DFT results

With DFT-r2SCAN, we obtain for La<sub>2</sub>MgAu<sub>3</sub>Ga<sub>4</sub> in P-4m2 a shear modulus of 37.2 GPa, a Young's modulus (Y) of 98.2 GPa, a Poisson's ratio ν of 0.32, a ρ of 9.22 g/cm³, a hydrostatic bulk modulus of 90.2 GPa and a universal anisotropy index A^U of 0.62.
Calculations on La<sub>4</sub>AgAuN in Cmcm with DFT-r2SCAN yield a compression modulus of 63 GPa.
Calculations on TiNbAu in P4/nmm (at 4 GPa) with DFT-PBEsol yield a DOS near E<sub>F</sub> (about ±0.2 eV) of 0.894 states/eV per atom.
Calculations on WNi<sub>3</sub> in P6<sub>3</sub>/mmc with DFT-r2SCAN yield a DOS near E<sub>F</sub> (about ±0.2 eV) of 0.916 states/eV per atom.
Calculations on ZrAgAu in Imm2 with DFT-r2SCAN yield a resistivity–mean free path product along the worst axis of 23.9 ×10⁻¹⁶ Ω m².
With r²SCAN+U, we obtain for AcMn3Cr4O12 in Im-3 a largest local spin moment inside an integration sphere of 3.39 Bohr magnetons.
With DFT-r2SCAN, we obtain for KPrP<sub>4</sub>O<sub>12</sub> in C2/c a C<sub>46</sub> of 7.9 GPa.
Calculations on CuAu<sub>8</sub>Si<sub>2</sub> in Immm with DFT-r2SCAN yield a volume-normalized absorption cross section of a small nanosphere in water (400–700 nm) of 19 μm²/μm³ and a volume-normalized absorption cross section of a small nanosphere in water (700–1350 nm) of 3.7 μm²/μm³.
Calculations on Zr<sub>6</sub>MnSe<sub>2</sub> in P-62m with DFT-r2SCAN yield a ΔE<sub>f</sub> of -0.69 eV atom⁻¹.
With DFT-r2SCAN, we obtain for BaAlH<sub>4</sub>I in C2/m a ΔE(VB1–VB2) of 0.31 eV.
With DFT-r2SCAN, we obtain for the interface between Sb<sub>3</sub>Ni and a-ZrO<sub>2</sub> (remark: a learned potential made the glass; this method failed a lab check: effective work function on HfO₂) an eWF of 4.70 eV.
Calculations on Sr<sub>2</sub>BN<sub>2</sub>Br in R-3m (temperature: 300 K) with DFT-r2SCAN yield a volumetric specific heat at constant volume of 1.51 MJ/(m³ K).